Computed values

formula; space group; theory; remark; total magnetic moment [μB/formula unit]
Eu3Sb5O12; I-43m, No. 217; r2SCAN; -; 18.0
CoMn; P4/mmm, No. 123; rMS-RPBEl; -; 0.01
Rh3F4; P1, No. 1; r2SCAN; the magnetic order is undecided; 0.19
CrTi2Te6; C2/m, No. 12; r2SCAN+rVV10; -; 0.00
Zn2VS4; I-4, No. 82; r2SCAN; another spin order may be lower; 1.00
CrCo4Ga3; P4/mmm, No. 123; r2SCAN; other calculations of this phase find no net moment; 3.89
HfMnCo2H; Immm; r2SCAN; -; 6.02
Rh4Co; C2/m, No. 12; EV93; another spin order may be lower; 2.41